Computed values

Within r²SCAN+rVV10, ScIrSbTe5 in P2_1/m is found to have a cell volume V of 916.8 Å³ and a number of formula units Z of 4. Within PET-OMat-S (machine-learned potential), L12 Pt3Pb is found to have a unit cell volume (Z = 1) of 70.34 Å³. MgAg4Bi in F-43m was studied in r²SCAN, where its cell volume V equals 490.6 Å³ and its number of atoms in the cell equals 24. Within r²SCAN+rVV10, NH4AuWSe4 in I-4 is found to have a conventional cell volume of 395.1 Å³ and a number of formula units Z of 2. Within PBEsol, YAl3O6 in R-3 is found to have a unit-cell volume (hexagonal axes) of 315.0 Å³ and a number of formula units Z of 3. As2SiO5 in Cmc2_1 was studied in PBE, where its conventional cell volume equals 449.9 Å³ and its number of atoms in the cell equals 32. Within PBEsol, Ba2TlNbO6 in R-3 is found to have a conventional cell volume (hexagonal axes) of 441.8 Å³ and a number of formula units Z of 3. CdSbSnCl in Pmmn was studied in PBEsol, where its unit cell volume (Z = 2) equals 208.4 Å³. PbLa2TiO6 in P2_1/c was studied in PBEsol, where its unit-cell volume (20 atoms) equals 288.0 Å³. CaHF in P4222 was studied in SCAN+rVV10, where its cell volume (Z = 4) equals 159.2 Å³ and its volume per atom equals 13.26 Å³. Within HSE06+D3, CaPS3 in R-3 is found to have a unit cell volume (hexagonal axes, 30 atoms) of 728.0 Å³. Within r²SCAN+rVV10, Rb3Sb2Br9 in P-3m1 is found to have a unit cell volume of 497.4 Å³, a number of atoms in the cell of 14 and a volume per atom of 35.53 Å³. Within PET-OMat-S+D3(BJ) (machine-learned potential), AsI3 (arsenic(III) iodide) in R-3 is found to have a conventional cell volume (hexagonal axes) of 873.1 Å³ and a number of formula units Z of 6. FeRuIr4 in P2/m was studied in PBEsol, where its volume of the conventional unit cell (6 atoms) equals 80.89 Å³ and its volume per atom equals 13.48 Å³. Within rVV10, SnGe2Te3 in P3m1 is found to have a volume of the conventional unit cell (Z = 1) of 186.1 Å³. Ir2RhAl3 in P4/mmm was studied in PBE, where its unit cell volume equals 81.88 Å³ and its number of atoms in the cell equals 6. Na2CoMnO4 in P2/m was studied in r²SCAN, where its conventional cell volume equals 79.12 Å³ and its number of atoms in the cell equals 8. Within r²SCAN, CaRhAl4Si2 in P4/mmm is found to have a conventional cell volume (8 atoms) of 141.9 Å³. CsRb2BiF6 in R3 was studied in r²SCAN, where its volume of the conventional unit cell (hexagonal axes, 30 atoms) equals 699.6 Å³. Ta2NbCN2 in Pm was studied in PET-OMat-S (machine-learned potential), where its volume of the unit cell equals 71.02 Å³ and its number of atoms in the cell equals 6. Within PET-MAD-S 1.6 (machine-learned potential), C15 YIr2 in Fd-3m is found to have a cell volume of 430.6 Å³, a number of atoms in the cell of 24 and a volume per atom of 17.94 Å³. Within HSE06, BaPb4Te5 in Immm is found to have a unit cell volume of 728.0 Å³ and a number of formula units Z of 2. Within PBE, Sr2YSbO6 in I4/m is found to have a volume of the unit cell (Z = 2) of 289.3 Å³. HfZrTi2S8 in P-1 was studied in r²SCAN+D3(BJ), where its conventional cell volume equals 250.1 Å³ and its number of formula units Z equals 1.